Calculated properties

Calculations on orthorhombic Sc3Se in Cmcm with PET-OMAD-S (machine-learned potential) yield a shear modulus (Hill average) of 40.20 GPa, a Young's modulus (Hill average) of 100.4 GPa, a Poisson's ratio (Hill average) of 0.249, a longitudinal speed of sound in a polycrystal of 5.271 km/s, a transverse speed of sound in a polycrystal of 3.046 km/s and an elastic Debye temperature of 367.9 K.
With r²SCAN, we obtain for cubic MgTaCoRu in F-43m an energy of formation of -0.2 eV/atom.
Calculations on rhombohedral ordered ZnS0.5Te0.5 in R3m (applied [0001]–[1-100] shear of +3.6%) with r²SCAN+rVV10 yield an energy relative to the unstrained cell of 2.385 meV/atom and a shear stress of 0.907 GPa.
With r²SCAN, we obtain for a (001) slab of tetragonal Ta5Ge3 in I4/mcm (outermost layer TaGe2, subsurface 2 Ta) a work function of 4.7 eV.
With r²SCAN, we obtain for trigonal La2Au12Si7 in P-3 a volume of 18 Å³/atom.
With r²SCAN, we obtain for tetragonal LaPt2ZnSi in P4/nmm a states at Fermi level with spin-orbit coupling of 0.67 per eV per atom and a cohesive energy with spin-orbit coupling of 5.09 eV/atom.
With a dielectric-dependent hybrid + spin-orbit coupling, we obtain for the interface of AgTaO3 with KNbO3 (substrate: AgTaO3(001)) (remark: this method failed a lab check: barrier for electrons) an electron barrier from the first layer into the second of -0.858 eV.
With r²SCAN, we obtain for monoclinic YbBeH4 in C2/c a plasma frequency of 0.68 eV, a rms Fermi velocity of 1.40 ×10⁵ m/s, a resistivity times mean free path of 188 ×10⁻¹⁶ Ω m², a lowest plasma frequency of 0.57 eV, a highest plasma frequency of 0.86 eV and a resistivity times mean free path along best axis of 136 ×10⁻¹⁶ Ω m².
With r²SCAN, we obtain for TiMnPd2 in I4/mmm a mean Bader charge (Ti) of 1.43 e, a mean Bader charge (Mn) of 0.59 e and a mean Bader charge (Pd) of -1.01 e.
With r²SCAN, we obtain for triclinic ordered Hf0.25Zr0.75O2 in P1 a mean on site force constant (Hf) of 352 N/m, a mean on site force constant (Zr) of 341 N/m and a mean on site force constant (O) of 216 N/m.
Calculations on Mn3CoSi4 in R3 (double counting: fixed, kelvin: 600) with r²SCAN+DMFT at 600 K with a fixed double counting, paramagnetic yield a paramagnet's gap by DMFT of 0.0 eV, a paramagnet's largest lasting local moment along one axis by DMFT of 0.45 μB and a largest instantaneous local moment along one axis by DMFT of 1.86 μB.
Calculations on orthorhombic Mg4HfN4 in Pnnm with r²SCAN yield a density of 4.68 g/cm³, an energy above competing phases of 66 meV/atom and a cohesive energy of 4.79 eV/atom.
Calculations on Bi2Te2S/PtO2 bilayer with r²SCAN+rVV10 yield a binding energy of 16.30 meV/Å² and a spacing of 3.021 Å.
With GGA-PBEsol, we obtain for orthorhombic Nb2MnBe2Al in Cmcm a density of 6.18 g/cm³ and a states at Fermi level of 0.66 per eV per atom.
With r²SCAN, we obtain for feldspar-type SrGa2Si2O8 an electrons per atom (filled shells, Ga 4s) of 0.5, a band centre from the valence band top (filled shells, Ga 4s) of -6.10 eV, an electrons per atom (filled shells, Ga 4p) of 0.8, a band centre from the valence band top (filled shells, Ga 4p) of -3.49 eV, an electrons per atom (filled shells, Si 3p) of 0.9 and a band centre from the valence band top (filled shells, Si 3p) of -3.58 eV.
Calculations on tetragonal Ta2Ru in P4/mmm with DFT-LDA yield a density of states within about 0.2 eV of the Fermi level of 0.835 states/eV per atom.